Compound & Symmetry & Theory & Remark & Result \\
\hline
L12 TiPd3 & - & rVV10 & - & volume of the conventional unit cell 61.65 Å³; number of atoms in the cell 4; volume per atom 15.41 Å³ \\
NbVMo2 & F-43m & hybrid DFT (HSE06) & - & unit-cell volume 244.3 Å³; number of atoms in the cell 16 \\
Te3Bi4 & R-3m & rev-vdW-DF2 & - & unit cell volume (hexagonal axes) 1471 Å³; number of atoms in the cell 42 \\
Nb4AlN3 & P63/mmc & DFT-PBEsol & - & unit cell volume (16 atoms) 195.7 Å³; volume per atom 12.23 Å³ \\
potassium hexabromoselenate (K2SeBr6) & Fm-3m & PET-MAD-S 1.6 (machine-learned potential) & - & unit cell volume 1156 Å³; number of formula units Z 4 \\
PbAl2SiO6 & P-3m1 & DFT (LDA) & - & cell volume (10 atoms) 108.9 Å³; volume per atom 10.89 Å³ \\
ZrWSi & P-62m & MACE-MPA-0 (machine-learned potential) & - & volume of the unit cell 150.6 Å³; number of formula units Z 3 \\
Mg2Zn6SeS3Te4 & Fmm2 & DFT (r2SCAN) & - & cell volume V (64 atoms) 1610 Å³; volume per atom 25.16 Å³ \\
Hf2TaC2N & Imm2 & PET-MAD-S 1.6 (machine-learned potential) & - & volume of the unit cell (12 atoms) 141.2 Å³; volume per atom 11.77 Å³ \\
Al4ZrSiO10 & Amm2 & rigid-ion Morse (force field) & - & volume of the conventional unit cell (32 atoms) 327.7 Å³ \\
Nb4FeSi & P4/mcc & MACE-MPA-0 (machine-learned potential) & - & conventional cell volume 195.4 Å³; number of formula units Z 2 \\
Mn5Ge & R32 & optB88-vdW & not the ground state; doubtful & unit-cell volume (hexagonal axes, 18 atoms) 205.2 Å³ \\